First-principles data

Hf3ZrO8 (P-1), Tc on Zr's site
functional: the study of a defect in HSE06 (with r2SCAN's lattice and size correction)
HSE06 donor ionization energy: 3.67 eV
E<sub>A</sub> − E<sub>VBM</sub> of the defect (HSE06): 4.36 eV
deepest defect level from the nearest band edge (HSE06): 1.87 eV

wurtzite AlSb, H interstitial defect
functional: the study of a defect in HSE06 (with r2SCAN's lattice and size correction)
HSE06 donor ionization energy: 1.01 eV
E<sub>A</sub> − E<sub>VBM</sub> of the defect (HSE06): 0.60 eV
deepest defect level from the nearest band edge (HSE06): 0.60 eV
HSE06 formation energy of H_i⁺ at the VBM (H<sub>2</sub> gas reference): 1.45 eV

ThTi2O6 (C2/m), O vacancy
functional: the study of a defect in HSE06 (with r2SCAN's lattice and size correction)
HSE06 donor ionization energy: 0.85 eV
deepest defect level from the nearest band edge (HSE06): 0.92 eV

Cd1 Mg1 Se4 Zn2 (I-42m), As interstitial defect
functional: the study of a defect in HSE06 (with r2SCAN+rVV10's lattice and size correction)
HSE06 donor ionization energy: 1.17 eV
E<sub>A</sub> − E<sub>VBM</sub> of the defect (HSE06): 1.73 eV
deepest defect level from the nearest band edge (HSE06): 1.17 eV